Computed values

Compound, Theory, Convex hull distance ΔE_hull [meV/atom], Cohesive energy [eV per atom], D(EF) [per eV per atom], Band-structure Sommerfeld coefficient γ_band [mJ/(mol K²)], Density [g/cm^3], measured
Ti₂AlC MAX phase, DFT (r2SCAN), 0.0, 5.94, 0.31, 2.92, 4.04, "Sommerfeld coefficient = 4.6 mJ/(mol K²) (MAX phase, low-temperature heat capacity), density = 4.1 g/cm³ (211 MAX phase)"